DFT results

At the band alignment in G0W0 (on r²SCAN's bands) level, the (010) surface of NaInGe2N4 (space group Pc) (against: water) shows an E_CBM − E(H⁺/H₂) at pH 7 (G0W0, vacuum energy scale) of 0.66 eV, an E(O2/H2O) − E_VBM (G0W0, pH 7) of 0.94 eV and a lower of the HER and OER driving forces at pH 7 (G0W0) of 0.66 eV.